Computed values

Within HSE06, Ca2YbSb2 (P-3m1) is found to have a calculated minimum vertical gap between the valence and conduction bands of 1.69 eV, a calculated fundamental gap including spin–orbit effects of 0.93 eV and a calculated lowest direct energy gap with spin–orbit effects of 1.36 eV.
CuZn$_2$BO$_4$ (I$\bar{4}$2m, no. 121) was studied in HSE06, where its calculated minimum vertical gap between the valence and conduction bands equals 2.26 eV, its density equals 5.66 g/cc and its decomposition energy (negative if stable) equals 79 meV per atom.
Sr$_2$MnZrO$_6$ (Fm$\bar{3}$m, no. 225) was studied in GW (G₀W₀@r2SCAN), where its calculated minimum vertical gap between the valence and conduction bands equals 3.69 eV, its calculated fundamental gap including spin–orbit effects equals 3.65 eV, its renormalisation factor Z at the valence-band maximum equals 0.71 and its Z$_{CBM}$ equals 0.72.
Within HSE06, Lu2(CN2)3 (R-3c) is found to have a calculated minimum vertical gap between the valence and conduction bands of 5.49 eV.
Within HSE06, Ba$_3$HfTa$_4$O$_{15}$ (Pc, no. 7) is found to have a calculated minimum vertical gap between the valence and conduction bands of 4.21 eV, a calculated fundamental gap including spin–orbit effects of 3.84 eV and a calculated lowest direct energy gap with spin–orbit effects of 4.14 eV.
Within HSE06, potassium lanthanum double tungstate (C2/m, no. 12) is found to have a calculated minimum vertical gap between the valence and conduction bands of 5.31 eV, a calculated fundamental gap including spin–orbit effects of 5.25 eV, a density of 6.47 g/cc and a decomposition energy (negative if stable) of -37 meV per atom.
Within HSE06, KNaCmNbO$_5$ (P4/nmm, no. 129) is found to have a calculated minimum vertical gap between the valence and conduction bands of 4.19 eV and a calculated fundamental gap including spin–orbit effects of 3.91 eV.
Within HSE06, CrAsO4 (Pnma) is found to have a calculated minimum vertical gap between the valence and conduction bands of 4.33 eV.
Within r2SCAN+rVV10, C$_5$H$_{10}$Cl$_2$CuN$_4$ (P$\bar{1}$, no. 2) is found to have a calculated minimum vertical gap between the valence and conduction bands of 1.32 eV.
Within GW (G₀W₀@r2SCAN), calcium pyroniobate (Fd$\bar{3}$m, no. 227) is found to have a calculated minimum vertical gap between the valence and conduction bands of 3.62 eV, a renormalisation factor Z at the valence-band maximum of 0.75, a Z$_{CBM}$ of 0.78, a calculated fundamental gap including spin–orbit effects of 3.61 eV and a calculated lowest direct energy gap with spin–orbit effects of 3.61 eV. When Ca2Nb2O7 (phase not stated) is measured, the band gap is 4.3 eV (powder).
Within HSE06, ZrGe$_2$O$_6$ (P$\bar{3}$1m, no. 162) is found to have a calculated minimum vertical gap between the valence and conduction bands of 5.49 eV.
Tl$_3$La$_2$PuS$_6$ (C2/m, no. 12) was studied in HSE06, where its calculated minimum vertical gap between the valence and conduction bands equals 2.65 eV.
Within HSE06, Y3CrSe6 (Pnnm) is found to have a calculated minimum vertical gap between the valence and conduction bands of 1.01 eV.
Sr$_9$Cu$_2$Zn$_4$O$_{14}$ (C2/m, no. 12) was studied in HSE06, where its calculated minimum vertical gap between the valence and conduction bands equals 3.67 eV, its density equals 5.19 g/cc and its decomposition energy (negative if stable) equals -12 meV per atom.
Within r²SCAN, Ba2Zn2B6O13 (P-1) is found to have a calculated minimum vertical gap between the valence and conduction bands of 4.81 eV.
Within HSE06, Y2BiFeO7 (Imma) is found to have a calculated minimum vertical gap between the valence and conduction bands of 2.35 eV and a calculated fundamental gap including spin–orbit effects of 1.96 eV.
CuInSnSe$_4$ (I$\bar{4}$, no. 82) was studied in HSE06, where its calculated minimum vertical gap between the valence and conduction bands equals 1.31 eV and its calculated fundamental gap including spin–orbit effects equals 1.21 eV. When CuInSnSe4 (tetragonal) is measured, the band gap is 0.71 eV.
Within HSE06, Rb$_2$BiPuSe$_4$ (P2/m, no. 10) is found to have a calculated minimum vertical gap between the valence and conduction bands of 1.96 eV.
Within HSE06, Ti$_3$GeO$_8$ (P$\bar{4}$m2, no. 115) is found to have a calculated minimum vertical gap between the valence and conduction bands of 3.99 eV, a density of 4.29 g/cc and a decomposition energy (negative if stable) of 29 meV per atom.
Within r²SCAN, CdTi2O5 (Cmcm) is found to have a calculated minimum vertical gap between the valence and conduction bands of 3.16 eV.
manganese monoxide (P6$_3$/mmc, no. 194) was studied in r2SCAN+U, where its calculated minimum vertical gap between the valence and conduction bands equals 2.20 eV.
Within HSE06, Mn2PaTaO8 (Imm2) is found to have a calculated minimum vertical gap between the valence and conduction bands of 1.90 eV and a calculated fundamental gap including spin–orbit effects of 1.77 eV.
β-uranium(V,VI) oxide was studied in HSE06, where its calculated minimum vertical gap between the valence and conduction bands equals 2.86 eV.
Within HSE06, CuAuGa2Te4 (Pc) is found to have a calculated minimum vertical gap between the valence and conduction bands of 0.93 eV, a density of 6.56 g/cc and a decomposition energy (negative if stable) of 13 meV per atom.